1. orthorhombic lead zirconate titanate 50/50 (Pmm2): PBEsol conventional cell volume 135.8 Å³, number of atoms in the cell 10, volume per atom 13.58 Å³
2. rhombohedral ZrHfCSi (R3m): r2SCAN volume of the conventional unit cell (hexagonal axes) 189.9 Å³, number of formula units Z 3
3. orthorhombic bismuth oxide iodate (Pca2<sub>1</sub>): r2SCAN+D4 unit cell volume (Z = 4) 355.7 Å³
4. hexagonal InCuTi<sub>4</sub>C<sub>2</sub> (P-6m2): PET-OMAD-S (machine-learned potential) cell volume V 108.9 Å³, number of formula units Z 1, volume per atom 13.62 Å³
5. rhombohedral Sn<sub>2</sub>Pb<sub>3</sub>Se<sub>4</sub>Te (R3m): LDA unit cell volume (hexagonal axes) 823.2 Å³, number of formula units Z 3, volume per atom 27.44 Å³
6. LaGe2 (P-3m1): PBEsol unit cell volume 69.49 Å³, number of formula units Z 1
7. Cu4Zr2TeS5 (Cm): r2SCAN conventional cell volume (24 atoms) 481.8 Å³, volume per atom 20.07 Å³
8. monoclinic Hf<sub>6</sub>P<sub>3</sub>Se<sub>4</sub>S<sub>2</sub> (C2/m): BEEF-vdW unit-cell volume (Z = 2) 681.3 Å³